MgZr3Co8 [R3m] by r2SCAN with spin–orbit coupling => magnetocrystalline anisotropy K 0.11 MJ/m³, MAE 0.014 meV per magnetic atom, magnetic anisotropy field H$_{K}$ 0.45 T, magnetic hardness parameter κ 0.60, theoretical maximum energy product 79 kJ/m³, spin magnetization μ₀M 0.63 T
orthorhombic MnCuGaAl [Pmmm, No. 47] by r2SCAN with spin–orbit coupling => magnetocrystalline anisotropy K 0.047 MJ/m³, MAE 0.016 meV per magnetic atom, magnetic anisotropy field H$_{K}$ 0.19 T, magnetic hardness parameter κ 0.38, theoretical maximum energy product 67 kJ/m³, spin magnetization μ₀M 0.63 T
triclinic Zn$_{2}$InF$_{8}$ [P$\bar{1}$, No. 2] by r2SCAN with spin–orbit coupling => magnetocrystalline anisotropy K 0.0057 MJ/m³, MAE 0.0024 meV per magnetic atom, spin magnetization μ₀M 0.08 T
tetragonal Zr$_{2}$FeGe$_{2}$ [P4/mbm, No. 127] by r2SCAN with spin–orbit coupling => magnetocrystalline anisotropy K -0.86 MJ/m³, MAE -0.47 meV per magnetic atom
Mn3Cr3Se8 [R-3m] by r2SCAN with spin–orbit coupling => magnetocrystalline anisotropy K 0.40 MJ/m³, MAE 0.13 meV per magnetic atom, magnetic anisotropy field H$_{K}$ 1.1 T, magnetic hardness parameter κ 0.81, theoretical maximum energy product 153 kJ/m³, spin magnetization μ₀M 0.88 T
tetragonal AgMn$_{2}$InSe$_{4}$ [I$\bar{4}$2m, No. 121] by r2SCAN with spin–orbit coupling => magnetocrystalline anisotropy K -0.048 MJ/m³, MAE -0.031 meV per magnetic atom
Sr2MnTeO6 [I4/m] by r2SCAN with spin–orbit coupling => magnetocrystalline anisotropy K -0.14 MJ/m³, MAE -0.11 meV per magnetic atom
tetragonal BaMnCl$_{4}$ [I4$_{1}$/amd, No. 141] by r2SCAN with spin–orbit coupling => magnetocrystalline anisotropy K -0.021 MJ/m³, MAE -0.026 meV per magnetic atom
orthorhombic FePd$_{3}$Au$_{2}$ [Cmmm, No. 65] by r2SCAN with spin–orbit coupling => magnetocrystalline anisotropy K 0.47 MJ/m³, MAE 0.27 meV per magnetic atom, magnetic hardness parameter κ 1.45, theoretical maximum energy product 57 kJ/m³, spin magnetization μ₀M 0.53 T
MnGeSe3 [R-3] by r2SCAN with spin–orbit coupling => magnetocrystalline anisotropy K -1.75 MJ/m³, MAE -1.2 meV per magnetic atom, spin magnetization μ₀M 0.41 T
monoclinic Fe$_{5}$Co [C2/m, No. 12] by r2SCAN with spin–orbit coupling => magnetocrystalline anisotropy K 0.13 MJ/m³, MAE 0.0093 meV per magnetic atom, magnetic anisotropy field H$_{K}$ 0.13 T, magnetic hardness parameter κ 0.16, theoretical maximum energy product 246 kJ/m³, spin magnetization μ₀M 2.52 T
triclinic CrVMoO$_{7}$ [P$\bar{1}$, No. 2] by r2SCAN with spin–orbit coupling => magnetocrystalline anisotropy K 0.032 MJ/m³, MAE 0.028 meV per magnetic atom